With DFT (r2SCAN), we obtain for Na₃Mn₂PuS₆ (No. 12) a d_NN(Mn–S) of 2.48 Å, a d_NN(Pu–S) of 2.66 Å and a d_NN(Na–S) of 2.76 Å.
Calculations on BaNi₆P₂ (No. 123) with DFT (r2SCAN) yield a d_NN(Ni–P) of 2.18 Å, a closest Ni–Ni contact distance of 2.44 Å and a d_NN(Ba–P) of 3.37 Å.
Calculations on ScZrRh₆ (No. 123) with DFT (r2SCAN) yield a closest Rh–Rh contact distance of 2.75 Å, a d_NN(Sc–Rh) of 2.76 Å and a d_NN(Zr–Rh) of 2.77 Å.
Calculations on Pu₃B₂N₄ (No. 71) with DFT (r2SCAN) yield a d_NN(B–N) of 1.47 Å and a d_NN(Pu–N) of 2.38 Å.
With DFT (r2SCAN), we obtain for Sc₃CoRu₂ (No. 65) a d_NN(Sc–Ru) of 2.74 Å and a d_NN(Sc–Co) of 2.75 Å.
With r2SCAN+rVV10, we obtain for AuInS₂ (No. 72) a d_NN(Au–S) of 2.32 Å and a d_NN(In–S) of 2.50 Å.
Calculations on Ni12InSn3 (P4/mmm) with DFT (r2SCAN) yield a closest Ni–Ni contact distance of 2.60 Å, a d_NN(Ni–Sn) of 2.60 Å and a d_NN(Ni–In) of 2.61 Å.
With r2SCAN+rVV10, we obtain for Rb₂LiPCl₆ (No. 225) a d_NN(P–Cl) of 2.41 Å, a d_NN(Li–Cl) of 2.54 Å and a d_NN(Rb–Cl) of 3.50 Å.
With DFT (r2SCAN), we obtain for MgMnSn₄ (No. 140) a d_NN(Mn–Sn) of 2.90 Å and a d_NN(Mg–Mn) of 2.94 Å.
Calculations on Rh₃In₂Sn (No. 164) with DFT (r2SCAN) yield a d_NN(Rh–Sn) of 2.76 Å and a d_NN(Rh–In) of 2.77 Å.
Calculations on C₁₆H₁₆BrNO (No. 4) with r2SCAN+rVV10 yield a d_NN(H–N) of 1.02 Å, a d_NN(C–H) of 1.08 Å, a d_NN(C–O) of 1.23 Å, a closest C–C contact distance of 1.39 Å and a d_NN(C–Br) of 1.90 Å.
Calculations on Tl₂TcI₄Br₂ (No. 12) with r2SCAN+rVV10 yield a d_NN(Tc–Br) of 2.51 Å, a d_NN(Tc–I) of 2.73 Å and a d_NN(Tl–Br) of 3.34 Å.
With r2SCAN+rVV10, we obtain for C₈H₁₂O₃ (No. 2) a d_NN(H–O) of 0.98 Å, a d_NN(C–H) of 1.08 Å and a d_NN(C–O) of 1.22 Å.
With DFT (r2SCAN), we obtain for Ti₂VPt (No. 131) a closest Ti–Ti contact distance of 2.44 Å, a closest V–V contact distance of 2.46 Å and a d_NN(Ti–Pt) of 2.74 Å.
With DFT (r2SCAN), we obtain for FeNi2Pd6 (P-3) a d_NN(Ni–Pd) of 2.55 Å and a d_NN(Fe–Pd) of 2.56 Å.
With r2SCAN+U, we obtain for Ac₃NiAl₂O₉ (No. 164) a d_NN(Al–O) of 1.91 Å, a d_NN(Ni–O) of 1.99 Å and a d_NN(Ac–O) of 2.71 Å.
With DFT (r2SCAN), we obtain for LiMnOTe (No. 51) a d_NN(Mn–O) of 1.89 Å, a d_NN(Li–O) of 1.99 Å and a d_NN(Mn–Te) of 2.86 Å.
With DFT (r2SCAN), we obtain for EuPd (No. 63) a closest Pd–Pd contact distance of 2.82 Å and a d_NN(Eu–Pd) of 3.07 Å.
Calculations on ordered Ba₀.₅Ca₀.₅Te (No. 166) with r2SCAN+rVV10 yield a d_NN(Ca–Te) of 3.23 Å and a d_NN(Ba–Te) of 3.46 Å.
Calculations on CaInNpCl₆ (No. 163) with r2SCAN+rVV10 yield a d_NN(Ca–Cl) of 2.73 Å, a d_NN(Np–Cl) of 2.75 Å and a d_NN(In–Cl) of 3.14 Å.
Calculations on ilmenite CdTiO₃ (No. 148) with DFT (r2SCAN) yield a d_NN(Ti–O) of 1.88 Å and a d_NN(Cd–O) of 2.22 Å.
Calculations on Zr₂RuCu (No. 123) with DFT (r2SCAN) yield a d_NN(Zr–Cu) of 2.82 Å and a d_NN(Zr–Ru) of 2.82 Å.
With DFT (r2SCAN), we obtain for Ir₃PtGe₆ (No. 146) a d_NN(Ir–Ge) of 2.42 Å and a d_NN(Pt–Ge) of 2.46 Å.
Calculations on Cs₄OsH₆ (No. 229) with r2SCAN+rVV10 yield a d_NN(Os–H) of 1.75 Å and a d_NN(Cs–H) of 3.03 Å.